{"formula": "scandium(III) chromate (Sc₂Cr₃O₁₂)", "sg": "Pbcn", "xc": "r2SCAN meta-GGA", "heat of formation [eV/atom]": -2.39}
{"formula": "fcc nickel monohydride", "xc": "phonons alone in PBEsol, at 300 K", "electron MFP at 300 K [nm]": 17.8}